Q: What does r2SCAN with spin–orbit coupling give for p-type carriers in trigonal AlSiCN in P3m1, trigonal?
A: The Seebeck coefficient α for a doping density of 1e+18/cm³ at 600 K is 694 μV/K, the Seebeck coefficient α for a doping density of 1e+19/cm³ at 600 K is 496 μV/K, the Seebeck coefficient α for a doping density of 1e+20/cm³ at 600 K is 300 μV/K and the Seebeck coefficient α for a doping density of 1e+21/cm³ at 600 K is 121 μV/K.

Task: estimate the r2SCAN with spin–orbit coupling result for holes in LiIn(IO3)4 in P-1 (remark: The holes are so heavy that they may hop rather than move in bands, which the calculation assumes).
Answer: Seebeck coefficient α for a doping density of 1e+18/cm³ at 600 K 756 μV/K, Seebeck coefficient α for a doping density of 1e+19/cm³ at 600 K 557 μV/K, Seebeck coefficient α for a doping density of 1e+20/cm³ at 600 K 360 μV/K and Seebeck coefficient α for a doping density of 1e+21/cm³ at 600 K 166 μV/K

Task: estimate the HSE06 with spin–orbit coupling result for electron transport in tetragonal SrAu₂F₈ in I422, tetragonal.
Answer: Seebeck coefficient α for a doping density of 1e+18/cm³ at 600 K -776 μV/K, Seebeck coefficient α for a doping density of 1e+19/cm³ at 600 K -578 μV/K, Seebeck coefficient α for a doping density of 1e+20/cm³ at 600 K -380 μV/K and Seebeck coefficient α for a doping density of 1e+21/cm³ at 600 K -185 μV/K

Q: What does r2SCAN with spin–orbit coupling give for p-type carriers in maricite-type AgMgVO₄?
A: The Seebeck coefficient α for a doping density of 1e+18/cm³ at 600 K is 825 μV/K, the Seebeck coefficient α for a doping density of 1e+19/cm³ at 600 K is 627 μV/K, the Seebeck coefficient α for a doping density of 1e+20/cm³ at 600 K is 429 μV/K and the Seebeck coefficient α for a doping density of 1e+21/cm³ at 600 K is 231 μV/K.

Task: estimate the HSE06 with spin–orbit coupling result for electron transport in orthorhombic Ca₃LaP₂N in Immm, orthorhombic.
Answer: Seebeck coefficient α for a doping density of 1e+18/cm³ at 600 K -484 μV/K, Seebeck coefficient α for a doping density of 1e+19/cm³ at 600 K -289 μV/K and Seebeck coefficient α for a doping density of 1e+20/cm³ at 600 K -117 μV/K

Task: estimate the r2SCAN with spin–orbit coupling result for p-type carriers in rhombohedral Ba₃In(BO₃)₃ in R3̄, rhombohedral (remark: The holes are so heavy that they may hop rather than move in bands, which the calculation assumes).
Answer: Seebeck coefficient α for a doping density of 1e+18/cm³ at 600 K 828 μV/K, Seebeck coefficient α for a doping density of 1e+19/cm³ at 600 K 630 μV/K, Seebeck coefficient α for a doping density of 1e+20/cm³ at 600 K 431 μV/K and Seebeck coefficient α for a doping density of 1e+21/cm³ at 600 K 230 μV/K

Task: estimate the r2SCAN with spin–orbit coupling result for p-type carriers in monoclinic Bi₄Se₅S in C2/m, monoclinic (remark: The undoped crystal's own electrons and holes change the coefficient by 10 μV/K or more up to 10²⁰ per cm³ at 300 K, up to 10²¹ at 600 K and up to 10²¹ at 900 K, and the second set's often at heavier doping and lower temperature too. Those values, of which some even have their sign reversed, hang on the overlap, and on giving electrons and holes the same relaxation time. r2SCAN can close a real gap. HSE06 gives these bands a gap of 0.07 eV).
Answer: Seebeck coefficient α for a doping density of 1e+18/cm³ at 600 K -64 μV/K, Seebeck coefficient α for a doping density of 1e+19/cm³ at 600 K -59 μV/K, Seebeck coefficient α for a doping density of 1e+20/cm³ at 600 K -4 μV/K and Seebeck coefficient α for a doping density of 1e+21/cm³ at 600 K 108 μV/K

Task: estimate the HSE06 with spin–orbit coupling result for p-type carriers in triclinic BaAg₂SnSe₃S in P1, triclinic.
Answer: Seebeck coefficient α for a doping density of 1e+18/cm³ at 600 K 466 μV/K, Seebeck coefficient α for a doping density of 1e+19/cm³ at 600 K 272 μV/K and Seebeck coefficient α for a doping density of 1e+20/cm³ at 600 K 107 μV/K

Q: What does HSE06 with spin–orbit coupling give for electron transport in monoclinic barium hexathiodiphosphate(IV) in P2₁/c, monoclinic?
A: The Seebeck coefficient α for a doping density of 1e+18/cm³ at 600 K is -718 μV/K, the Seebeck coefficient α for a doping density of 1e+19/cm³ at 600 K is -520 μV/K, the Seebeck coefficient α for a doping density of 1e+20/cm³ at 600 K is -321 μV/K and the Seebeck coefficient α for a doping density of 1e+21/cm³ at 600 K is -126 μV/K.

Task: estimate the r2SCAN with spin–orbit coupling result for p-type carriers in monoclinic KTiPSe₅ in C2/m, monoclinic (remark: The undoped crystal's own electrons and holes change the coefficient by 10 μV/K or more up to 10¹⁹ per cm³ at 900 K, and the second set's often at heavier doping and lower temperature too. Those values hang on the gap, and on giving electrons and holes the same relaxation time. r2SCAN usually makes a gap too narrow. HSE06 gives these bands a gap of 1.63 eV).
Answer: Seebeck coefficient α for a doping density of 1e+18/cm³ at 600 K 708 μV/K, Seebeck coefficient α for a doping density of 1e+19/cm³ at 600 K 510 μV/K, Seebeck coefficient α for a doping density of 1e+20/cm³ at 600 K 314 μV/K and Seebeck coefficient α for a doping density of 1e+21/cm³ at 600 K 130 μV/K

Task: estimate the r2SCAN with spin–orbit coupling result for holes in Sr2(NO3)(OH)3 in P-62m (remark: The holes are so heavy that they may hop rather than move in bands, which the calculation assumes).
Answer: Seebeck coefficient α for a doping density of 1e+18/cm³ at 600 K 856 μV/K, Seebeck coefficient α for a doping density of 1e+19/cm³ at 600 K 657 μV/K, Seebeck coefficient α for a doping density of 1e+20/cm³ at 600 K 459 μV/K and Seebeck coefficient α for a doping density of 1e+21/cm³ at 600 K 262 μV/K

Q: What does HSE06 with spin–orbit coupling give for electron transport in trigonal zirconium(IV) molybdate in P3̄m1, trigonal?
A: The Seebeck coefficient α for a doping density of 1e+18/cm³ at 600 K is -678 μV/K, the Seebeck coefficient α for a doping density of 1e+19/cm³ at 600 K is -480 μV/K, the Seebeck coefficient α for a doping density of 1e+20/cm³ at 600 K is -288 μV/K and the Seebeck coefficient α for a doping density of 1e+21/cm³ at 600 K is -117 μV/K.

Task: estimate the HSE06 with spin–orbit coupling result for holes in Mg3(BO3)(OH)3 in P63/m (remark: The holes are so heavy that they may hop rather than move in bands, which the calculation assumes).
Answer: Seebeck coefficient α for a doping density of 1e+18/cm³ at 600 K 911 μV/K, Seebeck coefficient α for a doping density of 1e+19/cm³ at 600 K 713 μV/K, Seebeck coefficient α for a doping density of 1e+20/cm³ at 600 K 514 μV/K and Seebeck coefficient α for a doping density of 1e+21/cm³ at 600 K 314 μV/K

Q: What does HSE06 with spin–orbit coupling give for electron transport in monoclinic In₂GeSe₄ in C2/m, monoclinic?
A: The Seebeck coefficient α for a doping density of 1e+18/cm³ at 600 K is -488 μV/K, the Seebeck coefficient α for a doping density of 1e+19/cm³ at 600 K is -356 μV/K, the Seebeck coefficient α for a doping density of 1e+20/cm³ at 600 K is -178 μV/K and the Seebeck coefficient α for a doping density of 1e+21/cm³ at 600 K is -54 μV/K.

Q: What does r2SCAN with spin–orbit coupling give for holes in Pt3In7 in Im-3m (remark: The undoped crystal's own electrons and holes change the coefficient by 10 μV/K or more up to 10²¹ per cm³ at 300 K, up to 10²¹ at 600 K and up to 10²¹ at 900 K, and the second set's often at heavier doping and lower temperature too. Those values, of which some even have their sign reversed, hang on the overlap, and on giving electrons and holes the same relaxation time. HSE06 gives these bands no gap)?
A: The Seebeck coefficient α for a doping density of 1e+18/cm³ at 600 K is -2 μV/K, the Seebeck coefficient α for a doping density of 1e+19/cm³ at 600 K is -2 μV/K, the Seebeck coefficient α for a doping density of 1e+20/cm³ at 600 K is -2 μV/K and the Seebeck coefficient α for a doping density of 1e+21/cm³ at 600 K is -6 μV/K.

Task: estimate the HSE06 with spin–orbit coupling result for electron transport in hexagonal BaCuP in P6₃/mmc, hexagonal.
Answer: Seebeck coefficient α for a doping density of 1e+18/cm³ at 600 K 11 μV/K, Seebeck coefficient α for a doping density of 1e+19/cm³ at 600 K -12 μV/K, Seebeck coefficient α for a doping density of 1e+20/cm³ at 600 K -121 μV/K and Seebeck coefficient α for a doping density of 1e+21/cm³ at 600 K -56 μV/K